DFT results

1. rock salt YBi (Fm-3m): MACE-MPA-0 (machine-learned potential) unit cell volume (8 atoms) 256.0 Å³
2. SrMnTeO6 (P312): r2SCAN+rVV10 unit cell volume 119.6 Å³, number of atoms in the cell 9
3. ZrMn6Sn6 intermetallic (P6/mmm): r2SCAN meta-GGA unit cell volume (Z = 1) 244.8 Å³, volume per atom 18.83 Å³
4. AuIn2SbTe2 (I-4m2): CAM-B3LYP unit cell volume 408.4 Å³, number of formula units Z 2